Simulation summary

| Formula | Space group | System | Functional | Remark | Electronic heat capacity coefficient γ [mJ/(mol K²)] |
|---|---|---|---|---|---|
| MoWCSi | Pmm2 | - | PBEsol+DMFT | - | 4.708 |
| CoY2Ge3 | Cm | - | PBEsol+DMFT | - | 8.496 |
| Cu2Sb2S5 | C2/m | - | PBEsol+DMFT | - | 11.988 |
| CuNi (100) | Pnma | 3.5 Å thick layer | PBEsol+DMFT | - | 30.48 |
| GaAl2Fe6B6 | C2/m | - | PBEsol+DMFT | - | 79.08 |
| AlCo2Ru (110) | Fm-3m | 6.1 Å thick layer | PBEsol+DMFT | - | 70.04 |
| D019 Fe3Ga | P63/mmc | - | PBEsol+DMFT | - | 81.88 |
| GaCo2Y3 | P4/mmm | keeping the Sc3Co2Ga lattice | PBEsol+DMFT | - | 12.810 |
| Pt5Ni4 | C2/m | - | PBEsol+DMFT | - | 59.724 |
| Cu2CoRu | P4/mmm | - | PBEsol+DMFT | - | 42.56 |
| AlGaFe | P4_2/mmc | - | PBEsol+DMFT | not the ground state | 21.942 |
| MoTaSSe3 | P3m1 | - | PBEsol+DMFT | - | 7.278 |